Calculated properties

We ran hybrid DFT (HSE06) on trigonal CdMgSTe in P3m1, No. 156 and found that its volume of the conventional unit cell is 116.5 Å³ and its number of formula units Z is 1.
When Sc2PdSi3 in Cm is calculated with DFT (r2SCAN), the volume of the conventional unit cell (Z = 2) is 195.0 Å³ and the volume per atom is 16.25 Å³.
When tetragonal lanthanum titanium nitride LaTiN₂ in P4/nmm, No. 129 is calculated with DFT (r2SCAN), the volume of the conventional unit cell (Z = 2) is 114.9 Å³ and the volume per atom is 14.36 Å³.
When tetragonal Pt-Al-Ga compound Pt₆AlGa in I-42m, No. 121 is calculated with DFT (r2SCAN), the volume of the conventional unit cell is 238.2 Å³ and the number of atoms in the cell is 16.
We ran DFT (r2SCAN) on rhombohedral barium silver aluminum silicide BaAgAl₄Si₂ in R-3m, No. 166 and found that its volume of the conventional unit cell (hexagonal axes) is 528.2 Å³ and its number of atoms in the cell is 24.
When trigonal BrCa₂ClH₂O₂ in P3m1, No. 156 is calculated with AM05, the volume of the conventional unit cell is 132.2 Å³ and the number of atoms in the cell is 8.
When Pd4GeP in Pnma is calculated with DFT (r2SCAN), the volume of the conventional unit cell (Z = 4) is 351.8 Å³.
When Tl2SrV3F12 in C2/m is calculated with r2SCAN+U, the volume of the conventional unit cell (36 atoms) is 560.5 Å³ and the volume per atom is 15.57 Å³.
We ran PET-OMAD-S (machine-learned potential) on LaPdHg in P-62m and found that its volume of the conventional unit cell is 206.4 Å³ and its number of formula units Z is 3.
We ran DFT (r2SCAN) on orthorhombic barium platinum germanide BaPt₂Ge in Pmmn, No. 59 and found that its volume of the conventional unit cell is 190.2 Å³ and its number of formula units Z is 2.
We ran DFT (r2SCAN) on tetragonal Zr-Ni-Cu compound Zr₄NiCu in I422, No. 97 and found that its volume of the conventional unit cell is 223.7 Å³ and its number of formula units Z is 2.
We ran MS-B86bl on orthorhombic hafnium tungsten nitride HfW₂N₂ in Immm, No. 71 and found that its volume of the conventional unit cell (10 atoms) is 119.2 Å³.
We ran r2SCAN+U on tetragonal strontium chromium ruthenium oxide Sr₂CrRuO₆ in P4/mcc, No. 124 and found that its volume of the conventional unit cell is 235.6 Å³ and its number of atoms in the cell is 20.
When cubic Ti-Cu-Ag compound Ti₄CuAg₁₁ in Pm-3m, No. 221 is calculated with DFT (PBEsol), the volume of the conventional unit cell (Z = 1) is 258.4 Å³.
When L12 Fe₃Pd is calculated with SevenNet-0 (machine-learned potential), the volume of the conventional unit cell is 52.01 Å³ and the number of atoms in the cell is 4.
When Hf2MoCN2 in P-3m1 is calculated with SevenNet-0 (machine-learned potential), the volume of the conventional unit cell (6 atoms) is 68.44 Å³ and the volume per atom is 11.41 Å³.